formula  space group  theory  result  measured
AgGeBO4  I-4  r²SCAN  n (E ⊥ c) 1.836; n$_c$ 1.804  -
MoO$_2$Cl$_2$·H$_2$O  Pmn2$_1$  r2SCAN and r2SCAN+rVV10  refractive index n$_a$ (E ∥ a) 1.963; refractive index for polarisation parallel to the b-axis 1.991; n$_c$ 1.699  -
MgNbVO$_6$  P4$_2$nm  r²SCAN  n (E ⊥ c) 2.675; n$_c$ 2.686  -
MoO3  R3c  r²SCAN  n (E ⊥ c) 2.362; n$_c$ 2.127  MoO3 (Pnma): refractive index 2.3
ZnGe(SO$_4$)$_3$  R3c  r²SCAN  n (E ⊥ c) 1.629; n$_c$ 1.643  -
Ag2GaAlSe4  I-4  r2SCAN and r2SCAN+rVV10  n (E ⊥ c) 2.636; n$_c$ 2.584  -
Al$_7$Te$_{10}$  R32  r2SCAN and r2SCAN+rVV10  n (E ⊥ c) 2.617; n$_c$ 2.691  -
orthorhombic MgGeN2  Pna21  r²SCAN  refractive index n$_a$ (E ∥ a) 2.171; refractive index for polarisation parallel to the b-axis 2.126; n$_c$ 2.166  -
GaSiPS  P3m1  r2SCAN and r2SCAN+rVV10  n (E ⊥ c) 2.819; n$_c$ 2.331  -